DFT (r2SCAN) gives rutile GeO2 in P42/mnm (at 600 K) a cubic anharmonic force as a percentage of the harmonic force at classical thermal displacements of 15, a percentage contribution of four-phonon processes to the scattering of heat-carrying phonons of 6 and a percentage of lattice thermal conductivity from wave-like tunnelling of 2.
r²SCAN+rVV10 predicts that CsCeSiSe4 in P212121, no. 19 has an elastic shear modulus of 11.8 GPa, an E of 30.0 GPa, a negative ratio of transverse to axial strain of 0.27, a mass density of 4.73 g/cm^3, a bulk modulus (K) of 21.5 GPa and an elastic anisotropy (universal index) of 0.71. Measurements on CsCeSiSe4 (orthorhombic) find a density of 4.727 g/cm³ (single crystal, calculated from X-ray cell).
r²SCAN+rVV10 predicts that BiSF in P3m1, no. 156 has an electron density-of-states effective mass of 0.43 mₑ, a CB effective density of states at room temperature of 7e+18 cm⁻³, a splitting between the lowest and second-lowest conduction bands of 2.17 eV, a valence-band hole effective mass of 0.99 mₑ, a density-of-states mass m_d* for holes of 2.7 mₑ and an effective density of states in the valence band at room temperature of 1.1e+20 cm⁻³.
r²SCAN+SOC predicts that NaZrVO5 in C2/c has a spin-orbit-induced spin splitting in the valence band of 0.00 meV, a spin-splitting parameter α of the valence band of 0.00 eV Å, a conduction-band spin splitting of 0.00 meV and a conduction-band spin-splitting constant α of 0.00 eV Å.
DFT (r2SCAN) predicts that a dilute Sr solute in SrW5B18 in P3m1 (remark: with the Sr on B) has an enthalpy of solution of the dopant of 5.20 eV, a dopant solution enthalpy ΔH_sol at the solid solubility limit of 8.00 eV, a volume change per dopant atom of 12.9 Å^3 and a vacancy–solute binding energy E_b of 1.55 eV.
r²SCAN+rVV10 gives Ca2SnBi in P4/mmm, no. 123 a mean atoms-in-molecules (AIM) charge on Ca of 1.34 e, a mean atoms-in-molecules (AIM) charge on Sn of -1.34 e and a mean atoms-in-molecules (AIM) charge on Bi of -1.34 e.
r²SCAN+rVV10 with HSE06 band edges predicts that α-Cr2O3(01-12) on 4H SiC(11-20) has a valence band offset (Cr2O3 relative to SiC) of -1.47 eV and a conduction band offset (Cr2O3 relative to SiC) of -0.0694 eV.
r²SCAN, harmonic predicts that Rb2SiS3 in C2/m, no. 12 (element: Si) has a frequency of the lowest-lying optic mode at the Brillouin-zone centre (r²SCAN, imaginary taken as negative) of 36 cm⁻¹, a frequency of the top phonon branch at Γ at the r2SCAN level, ignoring LO-TO splitting of 587 cm⁻¹, a lowest cell-doubling phonon frequency (r2SCAN, negative if imaginary) of 25 cm⁻¹, a largest imaginary phonon frequency (r2SCAN, given as negative, 0 if none) of 0 cm⁻¹, a maximum phonon wavenumber at the r2SCAN level of 622 cm⁻¹ and an average phonon frequency ⟨ω⟩ calculated with r2SCAN of 197 cm⁻¹.